PET-MAD-S 1.6 (machine-learned potential) gives CdHgSTe [No. 160] an elastic stiffness coefficient c44 of 11.79 GPa, a Poisson's ratio (Voigt–Reuss–Hill average) of 0.351, a longitudinal wave velocity of the polycrystalline aggregate of 3.115 km s⁻¹, a shear sound speed (polycrystalline) of 1.494 km s⁻¹ and an elastic-constant Debye temperature TD of 160.1 K.
r²SCAN+U gives U3O6S2 [No. 38] a magnetization M of 0.00 μB per atom.
r²SCAN gives Ni4Ge3Si [Pm] a main component Vzz of the EFG tensor at Si of 2.44 ×10²¹ V/m² and an asymmetry parameter η of the Si EFG tensor of 0.95.
r²SCAN predicts that Sn2Li4H [No. 65] has an average volume per atom of 16.5 Å3/atom.
PBEsol gives Ca2LaSi6 [P6/mmm] a formation energy from the elements of -0.48 eV/atom.
r²SCAN+U gives Y16WMo15O48 [P-1] a formation energy from the elements of -2.95 eV/atom.
PET-OMAD-S (machine-learned potential) predicts that IrBaO2 [No. 63] ((010) biaxial strain, ε = -1%) has an average volume per atom of 16.7 Å3/atom.
r²SCAN predicts that AlGa3Sr3 [No. 12] has a free-carrier plasma frequency of 2.05 eV, an rms Fermi velocity ⟨v_F²⟩^(1/2) of 3.10 ×10⁵ m/s, a resistivity–mean free path product (ρλ) of 39.8 ×10⁻¹⁶ Ω m², a minimum plasma frequency of 1.54 eV, a Drude plasma energy (maximum over directions) of 2.65 eV and a figure of merit ρλ along the optimal transport axis of 25.3 ×10⁻¹⁶ Ω m².